Simulation summary

rhombohedral O8P2Pb3; r2SCAN; conventional cell volume (hexagonal axes, Z = 3): 530.4 Å³
half-Heusler GePdTi; HSE06; conventional cell volume: 205.6 Å³; number of atoms in the cell: 12
tetragonal EuO3Ti; r2SCAN; conventional cell volume (Z = 4): 235.8 Å³
MoO3 (molybdenum oxide) [Cc]; WC; conventional cell volume: 221.9 Å³; number of atoms in the cell: 16; volume per atom: 13.87 Å³
Ag-Zr compound AgZr2 [I4/mmm]; r2SCAN; conventional cell volume (6 atoms): 127.8 Å³
TcN4Cl2 [C2/m]; r2SCAN+rVV10; conventional cell volume (Z = 4): 631.7 Å³; volume per atom: 22.56 Å³
Mg3Zn2Te5 [I-4m2]; LDA; conventional cell volume: 613.5 Å³; number of atoms in the cell: 20; volume per atom: 30.67 Å³
AgGaS2 (silver gallium sulfide) [Amm2]; r2SCAN; conventional cell volume: 691.9 Å³; number of atoms in the cell: 32
BrNbP [P3m1]; rev-vdW-DF2; conventional cell volume: 64.67 Å³; number of atoms in the cell: 3; volume per atom: 21.56 Å³
Ti2C [Fd-3m]; GFN1-xTB (tight binding); conventional cell volume (48 atoms): 609.9 Å³; volume per atom: 12.71 Å³
AuCu3-type YSn3 [Pm-3m]; PBEsol; conventional cell volume (Z = 1): 100.2 Å³; volume per atom: 25.04 Å³
C4N2TiV5 [C2]; r2SCAN; conventional cell volume: 215.8 Å³; number of formula units Z: 2
Si-II; GFN1-xTB (tight binding); conventional cell volume: 67.26 Å³; number of atoms in the cell: 4
Ni-Cu compound Ni3Cu4 [C2/m]; MEAM (force field); conventional cell volume (14 atoms): 159.7 Å³
GeHfO8Zr2 [Cmmm]; MS1; conventional cell volume (24 atoms): 286.9 Å³
Cd2PbSSe2 [Imm2]; PET-OMat-S (machine-learned potential); conventional cell volume: 382.9 Å³; number of atoms in the cell: 12
zincblende InSb [F-43m]; PBEsol; conventional cell volume: 274.2 Å³; number of atoms in the cell: 8
Li2Se (lithium selenide) [Pn-3m]; r2SCAN; conventional cell volume (Z = 2): 167.5 Å³; volume per atom: 27.92 Å³
ZrNb2N3 (zirconium niobium nitride) [Immm]; PBEsol; conventional cell volume (12 atoms): 131.1 Å³
Ga2SSb [C2/m]; HSE06; conventional cell volume: 165.7 Å³; number of formula units Z: 2
ScPt2Ga [P63/mmc]; r2SCAN; conventional cell volume: 136.5 Å³; number of atoms in the cell: 8
ordered Hg0.5Mg0.5Se0.5Te0.5 [Pmm2]; LDA; conventional cell volume (4 atoms): 118.1 Å³
C4Mo2SiV [P3m1]; SevenNet-l3i5 (machine-learned potential) (remark: doubtful: it relaxed to a cell whose proportions differ from the given one's by over 8%); conventional cell volume (8 atoms): 95.17 Å³
wolframite-type O4ScTa; PBE; conventional cell volume (12 atoms): 143.6 Å³